Calculated properties

## InSn2Br5 [I4/mcm], electrons
HSE06 with spin–orbit coupling results
highest power factor over relaxation time (with a coefficient of at least 100 microvolt per K, 600 K): 18 ×10¹⁰ W/(m K² s)

## AlLaTe2 [Pm, no. 6], electrons in the conduction band
r2SCAN with spin–orbit coupling results
remark: The undoped crystal's own electrons and holes change the coefficient by 10 μV/K or more up to 10¹⁸ per cm³ at 600 K and up to 10¹⁹ at 900 K, and the second set's often at heavier doping and lower temperature too. Those values, of which some even have their sign reversed, hang on the gap, and on giving electrons and holes the same relaxation time. r2SCAN usually makes a gap too narrow. HSE06 gives these bands a gap of 0.56 eV
highest power factor over relaxation time (with a coefficient of at least 100 microvolt per K, 300 K): 6.7 ×10¹⁰ W/(m K² s)

## Al2B2O7Sn [R32, no. 155], p-type conduction
r2SCAN with spin–orbit coupling results
remark: The holes are so heavy that they may hop rather than move in bands, which the calculation assumes
highest power factor over relaxation time (300 K): 14 ×10¹⁰ W/(m K² s)
highest power factor over relaxation time (600 K): 13 ×10¹⁰ W/(m K² s)
highest power factor over relaxation time (900 K): 11 ×10¹⁰ W/(m K² s)

## CuGaSeTe [I212121, no. 24], electrons in the conduction band
r2SCAN with spin–orbit coupling results
remark: The undoped crystal's own electrons and holes change the coefficient by 10 μV/K or more up to 10¹⁸ per cm³ at 900 K, and the second set's often at heavier doping and lower temperature too. Those values hang on the gap, and on giving electrons and holes the same relaxation time. r2SCAN usually makes a gap too narrow. HSE06 gives these bands a gap of 1.09 eV
highest power factor over relaxation time (300 K): 3.4 ×10¹⁰ W/(m K² s)
highest power factor over relaxation time (600 K): 13 ×10¹⁰ W/(m K² s)
highest power factor over relaxation time (900 K): 26 ×10¹⁰ W/(m K² s)

## F6PtZn [R-3, no. 148], electrons in the conduction band
HSE06 with spin–orbit coupling results
highest power factor over relaxation time (300 K): 19 ×10¹⁰ W/(m K² s)
highest power factor over relaxation time (600 K): 35 ×10¹⁰ W/(m K² s)
highest power factor over relaxation time (900 K): 41 ×10¹⁰ W/(m K² s)

## SrTeO3 [P21/c], holes
r2SCAN with spin–orbit coupling results
remark: The holes are so heavy that they may hop rather than move in bands, which the calculation assumes
highest power factor over relaxation time (300 K): 15 ×10¹⁰ W/(m K² s)
highest power factor over relaxation time (600 K): 19 ×10¹⁰ W/(m K² s)
highest power factor over relaxation time (900 K): 18 ×10¹⁰ W/(m K² s)

## ilmenite BiNaO3, p-type conduction
r2SCAN with spin–orbit coupling results
remark: The undoped crystal's own electrons and holes change the coefficient by 10 μV/K or more up to 10¹⁸ per cm³ at 900 K, and the second set's often at heavier doping and lower temperature too. Those values hang on the gap, and on giving electrons and holes the same relaxation time. r2SCAN usually makes a gap too narrow. HSE06 gives these bands a gap of 2.66 eV; The holes are so heavy that they may hop rather than move in bands, which the calculation assumes
highest power factor over relaxation time (300 K): 12 ×10¹⁰ W/(m K² s)
highest power factor over relaxation time (600 K): 11 ×10¹⁰ W/(m K² s)
highest power factor over relaxation time (900 K): 11 ×10¹⁰ W/(m K² s)

## BiTaO4 [Pnc2], electrons
r2SCAN with spin–orbit coupling results
highest power factor over relaxation time (300 K): 15 ×10¹⁰ W/(m K² s)
highest power factor over relaxation time (600 K): 27 ×10¹⁰ W/(m K² s)
highest power factor over relaxation time (900 K): 34 ×10¹⁰ W/(m K² s)

## AgPS4Zn [Pna21, no. 33], electrons in the conduction band
r2SCAN with spin–orbit coupling results
highest power factor over relaxation time (300 K): 10 ×10¹⁰ W/(m K² s)
highest power factor over relaxation time (600 K): 24 ×10¹⁰ W/(m K² s)
highest power factor over relaxation time (900 K): 31 ×10¹⁰ W/(m K² s)

## SrZrGe2O7 [C2], holes
HSE06 with spin–orbit coupling results
highest power factor over relaxation time (300 K): 11 ×10¹⁰ W/(m K² s)
highest power factor over relaxation time (600 K): 17 ×10¹⁰ W/(m K² s)
highest power factor over relaxation time (900 K): 17 ×10¹⁰ W/(m K² s)

## HgSe2Zn [P-4m2, no. 115], p-type conduction
HSE06 with spin–orbit coupling results
highest power factor over relaxation time (300 K): 6.0 ×10¹⁰ W/(m K² s)
highest power factor over relaxation time (600 K): 21 ×10¹⁰ W/(m K² s)
highest power factor over relaxation time (900 K): 44 ×10¹⁰ W/(m K² s)

## AgInS2 [R-3m], electrons
HSE06 with spin–orbit coupling results
highest power factor over relaxation time (300 K): 7.9 ×10¹⁰ W/(m K² s)
highest power factor over relaxation time (600 K): 21 ×10¹⁰ W/(m K² s)
highest power factor over relaxation time (900 K): 38 ×10¹⁰ W/(m K² s)